cesium iron gallium fluoride CsFeGaF6 [No. 74] / HSE06 hybrid DFT / maximum absolute site-projected moment within Fe spheres: 3.46 Bohr magnetons
cesium rubidium uranium selenide Cs2RbUSe4 [No. 10] / r2SCAN+rVV10 / U-site μ_spin magnitude (incl. SOC): 1.20 Bohr magnetons
C4Br2F6Te [C2/c], at 1.5 GPa / r2SCAN+rVV10 / cell volume per atom: 16.1 Å³/atom
Mn-Rh-Au-Sn compound Mn5Rh4Au4Sn [No. 65] / r2SCAN meta-GGA / shear modulus G: 58 GPa / Young's modulus E: 156 GPa
TbNiSb (100) [F-43m] deposited on MnO (100) [Fm-3m] / r2SCAN+rVV10 / ideal work of separation (W_sep): 1.26 J m⁻² / smallest cross-interface atomic separation: 1.89 Å / interface dipole potential step ΔV: 0.305 eV
cadmium tantalum oxide Cd2Ta2O7 [No. 227] / HSE06 hybrid DFT / theoretical direct band gap: 4.11 eV / theoretical SOC-corrected band gap: 3.64 eV / volumetric mass density: 8.27 g/cm^3 / energy above the convex hull of competing phases: -24 meV/atom; vs experiment: band gap 3.35 eV
Au (111) [Fm-3m] deposited on MgWO4 (010) [P2/c] / r2SCAN+rVV10 / smallest cross-interface atomic separation: 2.75 Å / interface dipole potential step ΔV: 0.474 eV
Y-211 (BaY2CuO5) / r2SCAN meta-GGA / specific heat at constant volume at 298 K: 0.409 J/(g K)
Zr-Ti-Ga compound Zr2TiGa [No. 123] / r2SCAN meta-GGA / number of electrons in occupied 4d states per Zr atom: 3.1 / Zr 4d-band center vs. EF (occupied states): -1.59 eV / number of electrons in occupied 3d states per Ti atom: 2.8 / Ti 3d-band center vs. EF (occupied states): -1.28 eV / number of electrons in occupied 4s states per Ga atom: 1.2 / Ga 4s-band center vs. EF (occupied states): -6.70 eV
strontium rhodium tantalum oxide Sr4RhTaO8 [No. 65], V_O, site 4i at 0 0.16 0 / r2SCAN with HSE06 band edges (remark: further charges may be stable) / E_ZPL (electron capture, initial charge +1): 2.04 eV / reorganization energy for electron capture by the q = +1 defect: 0.79 eV / avg. phonon energy (e⁻ capture at q = +1): 45 meV / Huang–Rhys factor (lower bound) for electron capture in the +1 charge state: 17.5 / classical ΔEb for nonradiative electron capture at charge +1: 0.50 eV / free-to-bound emission peak (radiative electron capture, initial q = +1): 1.26 eV
Hf-Fe-Ru compound Hf2FeRu [No. 123] / r2SCAN meta-GGA / volume scaling exponent of the magnetic moment: 3.52 / hydrostatic bulk modulus: 180 GPa
Mg2GaPN4 [No. 31], V_N, site 4b at 0.22 0.81 0.09 / HSE06 hybrid DFT (remark: further charges may be stable) / transition level ε(3+/2+) measured from the VBM: 0.51 eV / transition level ε(3+/2+) measured down from the CBM: 3.54 eV / transition level ε(2+/+) measured from the VBM: 0.57 eV / transition level ε(2+/+) measured down from the CBM: 3.48 eV / transition level ε(+/0) measured from the VBM: 2.34 eV / donor ionization energy (+/0): 1.70 eV
Y-Rh-In compound Y2Rh2In3 [No. 12], (001) surface plane, In-terminated, with Y beneath / r2SCAN meta-GGA / E_vac − EF: 3.96 eV
Er-Cu-Pb compound ErCuPb [No. 186], electrons / r2SCAN + spin-orbit coupling (remark: The undoped crystal's own electrons and holes change the coefficient by 10 μV/K or more up to 10²¹ per cm³ at 300 K, up to 10²¹ at 600 K and up to 10²¹ at 900 K, and the second set's often at heavier doping and lower temperature too. Those values hang on the overlap, and on giving electrons and holes the same relaxation time. r2SCAN can close a real gap. In the DFT code and without spin-orbit coupling, HSE06 gives these bands no gap) / maximum power factor per unit relaxation time (PF/τ) at room temperature: 1.9 ×10¹⁰ W/(m K² s) / maximum power factor per unit relaxation time (PF/τ) at 600 K: 7.8 ×10¹⁰ W/(m K² s) / maximum power factor per unit relaxation time (PF/τ) at 900 K: 16 ×10¹⁰ W/(m K² s)
iron sulfide FeS [No. 67], at 600 K / r2SCAN+rVV10 / 50% thermal conductivity accumulation frequency at 100 nm grain size: 68 cm-1 / 90% thermal conductivity accumulation frequency at 100 nm grain size: 152 cm-1
MoTe2 monolayer/ZrSiS interface / r2SCAN+rVV10 / Wad (unrelaxed): 0.308 J m⁻² / monolayer–substrate separation: 3.505 Å / work function Φ of the contact: 4.817 eV / vacuum-level shift ΔE_vac upon sheet adsorption: -0.041 eV
Sr-Ca-Sn compound SrCa3Sn12 [No. 123] / r2SCAN meta-GGA / spectral reflectance R(λ) at 450 nm: 80 % / spectral reflectance R(λ) at 550 nm: 85 % / spectral reflectance R(λ) at 633 nm: 84 % / spectral reflectance R(λ) at 650 nm: 83 %
Ag2VCl5 [Imm2] / HSE06 hybrid DFT / maximum absolute site-projected moment within V spheres: 1.72 Bohr magnetons
thiogallate-type CdAl2Se4 / r2SCAN meta-GGA / effective mass of electrons: 0.21 mₑ
Zr2AlSi2 [Immm] / r2SCAN meta-GGA / principal EFG component Vzz at the Zr site: -3.54 ×10²¹ V/m² / asymmetry parameter of the electric field gradient at Zr: 0.60 / Zr quadrupolar coupling magnitude: 15.1 MHz / highest nuclear quadrupole resonance frequency of zirconium: 4.26 MHz / principal EFG component Vzz at the Al site: 1.66 ×10²¹ V/m² / asymmetry parameter of the electric field gradient at Al: 0.76
strontium iridium oxide Sr3Ir2O7 [No. 13], (100) surface plane / r2SCAN meta-GGA / E_ads(H) on an anion: 0.08 eV
copper platinum oxide CuPtO2 [No. 47] / r2SCAN+U / bare conduction-electron plasma energy Ep: 3.69 eV / lowest principal unscreened plasma frequency: 1.53 eV / lowest plasmon energy ħω_pl: 3.01 eV / optical transparency window width ΔE above the plasmon: 0.00 eV / solar-weighted absorptance of an optically thick sample: 60 % / visible light transmission (VLT) through a 10 nm film: 61 %
huanzalaite (MgWO4) / strained cells' stresses (r2SCAN+U) / P-wave modulus (AMSET input): 244 GPa
iridium boride IrB2 [No. 59] / r2SCAN meta-GGA / cell volume per atom: 9.5 Å³/atom